Calculated properties

According to EAM (force field), CuTi3 (Pm-3m) ((110) in-plane biaxial strain of -1%) has a total energy per atom referenced to zero strain of 1.922 meV atom⁻¹ and an average in-plane stress (tensile positive) of -1.887 GPa. According to MACE-MPA-0 (machine-learned potential), Ga2S3 (Cm) (+1.6% [001] uniaxial strain, lateral dimensions fixed) has a total energy per atom referenced to zero strain of 0.747 meV atom⁻¹ and an applied uniaxial stress (σ > 0 for tension) of 0.571 GPa. According to r2SCAN meta-GGA, AlAs3Ga3N (Pm) ((001) in-plane biaxial strain of +0.5%) has a total energy per atom referenced to zero strain of 0.575 meV atom⁻¹ and an average in-plane stress (tensile positive) of 0.947 GPa. At the MACE-MPA-0 (machine-learned potential) level, BaCu2P2 (P4/nmm) (+3% biaxial strain in the (001) plane, other dimensions held) shows a total energy per atom referenced to zero strain of 16.14 meV atom⁻¹ and an average in-plane stress (tensile positive) of 4.329 GPa. At the PET-OMAD-S (machine-learned potential) level, Ni3O4 (Cmmm) ((001) in-plane biaxial strain of -1.5%) shows a total energy per atom referenced to zero strain of 3.133 meV atom⁻¹ and an average in-plane stress (tensile positive) of -3.653 GPa. According to DFT (PBEsol), LaO4Y (P1) ((010) in-plane biaxial strain of +1.5%) has a total energy per atom referenced to zero strain of 3.527 meV atom⁻¹ and an average in-plane stress (tensile positive) of 2.664 GPa. At the DFT (PBEsol) level, BaLa2O6Sn (R3) ([0001] axis strained uniaxially by -3%) shows a total energy per atom referenced to zero strain of 3.077 meV atom⁻¹ and an applied uniaxial stress (σ > 0 for tension) of -1.958 GPa. At the PET-MAD-S 1.6+D3(BJ) (machine-learned potential) level, BGaNP (Pmc21) (-3.6% [100] uniaxial strain, lateral dimensions fixed) shows a total energy per atom referenced to zero strain of 15.92 meV atom⁻¹ and an applied uniaxial stress (σ > 0 for tension) of -12.53 GPa. According to r2SCAN meta-GGA, stannite Cu2GeHgS4 (shear strain of +3.38% between the [001] and [110] directions) has a total energy per atom referenced to zero strain of 2.740 meV atom⁻¹ and a shear stress of 1.308 GPa. According to BEEF-vdW, AgAuCs2Te2 (P-6m2) ([0001] axis strained uniaxially by +1%) has a total energy per atom referenced to zero strain of 0.281 meV atom⁻¹ and an applied uniaxial stress (σ > 0 for tension) of 0.256 GPa. At the r2SCAN+rVV10 level, ordered Cd0.25Hg0.75Te (I-42m) ((100) in-plane biaxial strain of -1%) shows a total energy per atom referenced to zero strain of 0.769 meV atom⁻¹ and an average in-plane stress (tensile positive) of -0.365 GPa. At the PET-MAD-S 1.6 (machine-learned potential) level, Mg3ZnO4 (Cmmm) (+3.6% biaxial strain in the (001) plane, other dimensions held) shows a total energy per atom referenced to zero strain of 28.07 meV atom⁻¹ and an average in-plane stress (tensile positive) of 12.30 GPa. According to SevenNet-l3i5 (machine-learned potential), Ni3Ta2 (P4/nmm) ((001) in-plane biaxial strain of +0.5%) has a total energy per atom referenced to zero strain of 0.399 meV atom⁻¹ and an average in-plane stress (tensile positive) of 0.861 GPa. According to PET-OMat-S (machine-learned potential), Fe5Ga (C2/m) (+0.8% uniaxial strain along [010]) has a total energy per atom referenced to zero strain of 0.441 meV atom⁻¹ and an applied uniaxial stress (σ > 0 for tension) of 1.487 GPa. At the HSE06 hybrid DFT level, CGeSi2 (Fmm2) ([001] axis strained uniaxially by -0.8%) shows a total energy per atom referenced to zero strain of 0.619 meV atom⁻¹ and an applied uniaxial stress (σ > 0 for tension) of -1.524 GPa. According to DFT-LDA, ordered In0.5Ga0.5Sb (P4/mmm) ([110] axis strained uniaxially by +1%) (remark: doubtful: the k-mesh, or the interpolation on it, may be too coarse) has a total energy per atom referenced to zero strain of 0.922 meV atom⁻¹ and an applied uniaxial stress (σ > 0 for tension) of 1.056 GPa. At the DFT (PBEsol) level, Ag3Te4V (P-43m) ((110) in-plane biaxial strain of -1%) shows a total energy per atom referenced to zero strain of 0.631 meV atom⁻¹ and an average in-plane stress (tensile positive) of -0.324 GPa. According to PBEsol+D3(BJ), chalcopyrite ZnSnP2 (I-42d) (-1% biaxial strain in the (001) plane) has a total energy per atom referenced to zero strain of 1.582 meV atom⁻¹ and an average in-plane stress (tensile positive) of -1.158 GPa. At the GFN1-xTB (tight binding) level, Bi3SbSe2Te4 (Pm) ((010) in-plane biaxial strain of -1%) shows a total energy per atom referenced to zero strain of 1.960 meV atom⁻¹ and an average in-plane stress (tensile positive) of -1.171 GPa. At the DFT (PBEsol) level, Co2NiPt2 (Imm2) (-2.25% biaxial (001) strain at constant perpendicular cell length) (remark: doubtful) shows a total energy per atom referenced to zero strain of 24.02 meV atom⁻¹. According to DFT (PBEsol), ordered RbAgSe0.5Te0.5 (P-6m2) ((10-10) in-plane biaxial strain of -1%) has a total energy per atom referenced to zero strain of 0.923 meV atom⁻¹ and an average in-plane stress (tensile positive) of -0.491 GPa. According to PBEsol+U, zinc-blende OZn (shear strain of +2.25% between the [110] and [001] directions) has a total energy per atom referenced to zero strain of 1.196 meV atom⁻¹ and a shear stress of 1.455 GPa. At the PET-OMat-S (machine-learned potential) level, Cd2Ir3Zr2 (R-3m) (+2.4% [1-100] uniaxial strain, lateral dimensions fixed) shows a total energy per atom referenced to zero strain of 6.962 meV atom⁻¹ and an applied uniaxial stress (σ > 0 for tension) of 4.662 GPa. According to HSE06 hybrid DFT, CoV3 (Pm-3n) (+3% [110] uniaxial strain, lateral dimensions fixed) has a total energy per atom referenced to zero strain of 12.80 meV atom⁻¹ and an applied uniaxial stress (σ > 0 for tension) of 11.12 GPa. According to DFT-LDA, ordered GeS0.5Te0.5 (Cm) ((001) in-plane biaxial strain of +0.5%) has a total energy per atom referenced to zero strain of 0.284 meV atom⁻¹ and an average in-plane stress (tensile positive) of 0.389 GPa. According to DFT (PBEsol), quartz (O2Si) (P3221) ([0001] axis strained uniaxially by +1%) has a total energy per atom referenced to zero strain of 0.363 meV atom⁻¹ and an applied uniaxial stress (σ > 0 for tension) of 0.909 GPa. At the vdW-DF-cx level, ordered Cd0.2Hg0.4Zn0.4Se (I-4m2) (+2% biaxial (001) strain at constant perpendicular cell length) shows a total energy per atom referenced to zero strain of 7.953 meV atom⁻¹ and an average in-plane stress (tensile positive) of 2.364 GPa. At the r2SCAN+D4 level, CdCl6Cs2Sr (Fm-3m) ((110) in-plane biaxial strain of -1.6%) shows a total energy per atom referenced to zero strain of 2.573 meV atom⁻¹ and an average in-plane stress (tensile positive) of -0.824 GPa. At the PET-OMat-S (machine-learned potential) level, Mg4Sn3GeAs8 (P1) (+2% uniaxial strain along [001]) shows a total energy per atom referenced to zero strain of 1.800 meV atom⁻¹ and an applied uniaxial stress (σ > 0 for tension) of 1.040 GPa. According to MACE-MPA-0 (machine-learned potential), AgCaSe4SrY (P2/m) ((001) in-plane biaxial strain of -0.8%) has a total energy per atom referenced to zero strain of 0.914 meV atom⁻¹ and an average in-plane stress (tensile positive) of -0.686 GPa. According to MACE-MPA-0 (machine-learned potential), CuGaMg6 (Amm2) (shear strain of +1.5% between the [100] and [010] directions) has a total energy per atom referenced to zero strain of 0.338 meV atom⁻¹ and a shear stress of 0.358 GPa. At the PET-OMat-S+D3(BJ) (machine-learned potential) level, Li2Nb6O30Ti7 (P3) (-4.5% [1-100] uniaxial strain, lateral dimensions fixed) shows a total energy per atom referenced to zero strain of 13.57 meV atom⁻¹ and an applied uniaxial stress (σ > 0 for tension) of -8.275 GPa.